Computed values

| crystal | space group | case | functional | remark | result |
|---|---|---|---|---|---|
| alpha-O8W2Zr | - | conduction-band electrons | HSE06 + SOC | - | peak relaxation-time-normalized power factor at room temperature 13 ×10¹⁰ W/(m K² s); peak relaxation-time-normalized power factor at 600 K 13 ×10¹⁰ W/(m K² s); peak relaxation-time-normalized power factor at 900 K 13 ×10¹⁰ W/(m K² s) |
| tetragonal strontium tin selenide Sr4SnSe5 | I4, No. 79 | conduction-band electrons | HSE06 + SOC | - | peak relaxation-time-normalized power factor at room temperature 48 ×10¹⁰ W/(m K² s); peak relaxation-time-normalized power factor at 600 K 75 ×10¹⁰ W/(m K² s); peak relaxation-time-normalized power factor at 900 K 97 ×10¹⁰ W/(m K² s) |
| monoclinic zirconium telluride ZrTe3 | P21/m, No. 11 | conduction-band electrons | HSE06 + SOC | - | peak relaxation-time-normalized power factor at room temperature 11 ×10¹⁰ W/(m K² s); peak relaxation-time-normalized power factor at 600 K 37 ×10¹⁰ W/(m K² s); peak relaxation-time-normalized power factor at 900 K 61 ×10¹⁰ W/(m K² s) |
| Na2BeF4 | P21/c | holes | r²SCAN + SOC | The holes are so heavy that they may hop rather than move in bands, which the calculation assumes | peak relaxation-time-normalized power factor at room temperature 3.8 ×10¹⁰ W/(m K² s); peak relaxation-time-normalized power factor at 600 K 4.2 ×10¹⁰ W/(m K² s); peak relaxation-time-normalized power factor at 900 K 4.0 ×10¹⁰ W/(m K² s) |
| tetragonal copper indium gallium telluride Cu2InGaTe4 | I-4, No. 82 | mobile holes (h⁺) | r²SCAN + SOC | The undoped crystal's own electrons and holes change the coefficient by 10 μV/K or more up to 10¹⁸ per cm³ at 600 K and up to 10¹⁹ at 900 K, and the second set's often at heavier doping and lower temperature too. Those values, of which some even have their sign reversed, hang on the gap, and on giving electrons and holes the same relaxation time. r2SCAN usually makes a gap too narrow. HSE06 gives these bands a gap of 1.00 eV | peak relaxation-time-normalized power factor at room temperature 5.1 ×10¹⁰ W/(m K² s); peak relaxation-time-normalized power factor at 600 K 18 ×10¹⁰ W/(m K² s); peak relaxation-time-normalized power factor at 900 K 37 ×10¹⁰ W/(m K² s) |
| In6MoO12 | R-3 | electrons | r²SCAN + SOC | - | peak relaxation-time-normalized power factor at room temperature 10 ×10¹⁰ W/(m K² s); peak relaxation-time-normalized power factor at 600 K 11 ×10¹⁰ W/(m K² s); peak relaxation-time-normalized power factor at 900 K 10 ×10¹⁰ W/(m K² s) |
| rhombohedral bismuth indium selenide BiInSe2 | R3m, No. 160 | conduction-band electrons | HSE06 + SOC | - | maximum PF/τ at room temperature with a Seebeck coefficient of at least 100 μV/K in magnitude 3.2 ×10¹⁰ W/(m K² s); maximum PF/τ at 600 K with a Seebeck coefficient of at least 100 μV/K in magnitude 28 ×10¹⁰ W/(m K² s) |
| trigonal intermetallic Li3PrBi2 | P-3m1, No. 164 | mobile holes (h⁺) | r²SCAN + SOC | The undoped crystal's own electrons and holes change the coefficient by 10 μV/K or more up to 10²⁰ per cm³ at 300 K, up to 10²⁰ at 600 K and up to 10²⁰ at 900 K, and the second set's often at heavier doping and lower temperature too. Those values, of which some even have their sign reversed, hang on the overlap, and on giving electrons and holes the same relaxation time. r2SCAN can close a real gap. In the DFT code and without spin-orbit coupling, HSE06 gives these bands no gap | peak relaxation-time-normalized power factor at room temperature 2.2 ×10¹⁰ W/(m K² s); peak relaxation-time-normalized power factor at 600 K 8.8 ×10¹⁰ W/(m K² s); peak relaxation-time-normalized power factor at 900 K 19 ×10¹⁰ W/(m K² s) |
| hexagonal sodium arsenide Na3As | P63/mmc, No. 194 | mobile holes (h⁺) | HSE06 + SOC | - | maximum PF/τ at room temperature with a Seebeck coefficient of at least 100 μV/K in magnitude 11 ×10¹⁰ W/(m K² s) |
| trigonal barium magnesium antimonide BaMg2Sb2 | P-3m1, No. 164 | mobile holes (h⁺) | HSE06 + SOC | - | maximum PF/τ at 900 K with a Seebeck coefficient of at least 100 μV/K in magnitude 29 ×10¹⁰ W/(m K² s) |
| tetragonal B4H16LiY | P-42m, No. 111 | mobile holes (h⁺) | r²SCAN + SOC | - | peak relaxation-time-normalized power factor at room temperature 15 ×10¹⁰ W/(m K² s); peak relaxation-time-normalized power factor at 600 K 28 ×10¹⁰ W/(m K² s); peak relaxation-time-normalized power factor at 900 K 34 ×10¹⁰ W/(m K² s) |
| TlIO4 | I41/a | holes | r²SCAN + SOC | - | peak relaxation-time-normalized power factor at room temperature 17 ×10¹⁰ W/(m K² s); peak relaxation-time-normalized power factor at 600 K 28 ×10¹⁰ W/(m K² s); peak relaxation-time-normalized power factor at 900 K 34 ×10¹⁰ W/(m K² s) |
| cubic potassium sodium aluminum fluoride K2NaAlF6 | Fm-3m, No. 225 | mobile holes (h⁺) | r²SCAN + SOC | The holes are so heavy that they may hop rather than move in bands, which the calculation assumes | peak relaxation-time-normalized power factor at room temperature 27 ×10¹⁰ W/(m K² s); peak relaxation-time-normalized power factor at 600 K 30 ×10¹⁰ W/(m K² s); peak relaxation-time-normalized power factor at 900 K 27 ×10¹⁰ W/(m K² s) |
| hexagonal lithium barium antimonide LiBaSb | P63/mmc, No. 194 | mobile holes (h⁺) | r²SCAN + SOC | The undoped crystal's own electrons and holes change the coefficient by 10 μV/K or more up to 10¹⁸ per cm³ at 900 K, and the second set's often at heavier doping and lower temperature too. Those values hang on the gap, and on giving electrons and holes the same relaxation time. r2SCAN usually makes a gap too narrow. HSE06 gives these bands a gap of 1.04 eV | peak relaxation-time-normalized power factor at room temperature 4.1 ×10¹⁰ W/(m K² s); peak relaxation-time-normalized power factor at 600 K 11 ×10¹⁰ W/(m K² s); peak relaxation-time-normalized power factor at 900 K 18 ×10¹⁰ W/(m K² s) |
| HgCd2Te2Se | Cmc21 | electrons | r²SCAN + SOC | The undoped crystal's own electrons and holes change the coefficient by 10 μV/K or more up to 10¹⁸ per cm³ at 900 K, and the second set's often at heavier doping and lower temperature too. Those values hang on the gap, and on giving electrons and holes the same relaxation time. r2SCAN usually makes a gap too narrow. HSE06 gives these bands a gap of 0.78 eV | peak relaxation-time-normalized power factor at room temperature 0.87 ×10¹⁰ W/(m K² s); peak relaxation-time-normalized power factor at 600 K 2.4 ×10¹⁰ W/(m K² s); peak relaxation-time-normalized power factor at 900 K 4.5 ×10¹⁰ W/(m K² s) |
| Hg3CdS4 | I-42m | electrons | r²SCAN + SOC | The undoped crystal's own electrons and holes change the coefficient by 10 μV/K or more up to 10¹⁸ per cm³ at 600 K and up to 10¹⁹ at 900 K, and the second set's often at heavier doping and lower temperature too. Those values hang on the gap, and on giving electrons and holes the same relaxation time. r2SCAN usually makes a gap too narrow. HSE06 gives these bands a gap of 0.82 eV | maximum PF/τ at 600 K with a Seebeck coefficient of at least 100 μV/K in magnitude 2.1 ×10¹⁰ W/(m K² s); maximum PF/τ at 900 K with a Seebeck coefficient of at least 100 μV/K in magnitude 4.2 ×10¹⁰ W/(m K² s) |
| half-Heusler BiPdY | - | mobile holes (h⁺) | r²SCAN + SOC | The undoped crystal's own electrons and holes change the coefficient by 10 μV/K or more up to 10¹⁹ per cm³ at 300 K, up to 10²⁰ at 600 K and up to 10²⁰ at 900 K, and the second set's often at heavier doping and lower temperature too. Those values, of which some even have their sign reversed, hang on the gap, and on giving electrons and holes the same relaxation time. HSE06 gives these bands a gap of 0.12 eV | peak relaxation-time-normalized power factor at room temperature 3.5 ×10¹⁰ W/(m K² s); peak relaxation-time-normalized power factor at 600 K 9.4 ×10¹⁰ W/(m K² s); peak relaxation-time-normalized power factor at 900 K 17 ×10¹⁰ W/(m K² s) |
| orthorhombic barium gallium telluride BaGa2Te4 | Cccm, No. 66 | conduction-band electrons | r²SCAN + SOC | The undoped crystal's own electrons and holes change the coefficient by 10 μV/K or more up to 10¹⁸ per cm³ at 900 K, and the second set's often at heavier doping and lower temperature too. Those values hang on the gap, and on giving electrons and holes the same relaxation time. r2SCAN usually makes a gap too narrow. HSE06 gives these bands a gap of 0.95 eV | peak relaxation-time-normalized power factor at room temperature 2.1 ×10¹⁰ W/(m K² s); peak relaxation-time-normalized power factor at 600 K 5.6 ×10¹⁰ W/(m K² s); peak relaxation-time-normalized power factor at 900 K 10 ×10¹⁰ W/(m K² s) |
| monoclinic yttrium sulfide YS2 | C2/m, No. 12 | conduction-band electrons | HSE06 + SOC | - | peak relaxation-time-normalized power factor at room temperature 8.4 ×10¹⁰ W/(m K² s); peak relaxation-time-normalized power factor at 600 K 32 ×10¹⁰ W/(m K² s); peak relaxation-time-normalized power factor at 900 K 57 ×10¹⁰ W/(m K² s) |
| cubic silver niobium sulfide Ag3NbS4 | P-43m, No. 215 | conduction-band electrons | r²SCAN + SOC | - | peak relaxation-time-normalized power factor at room temperature 13 ×10¹⁰ W/(m K² s); peak relaxation-time-normalized power factor at 600 K 23 ×10¹⁰ W/(m K² s); peak relaxation-time-normalized power factor at 900 K 23 ×10¹⁰ W/(m K² s) |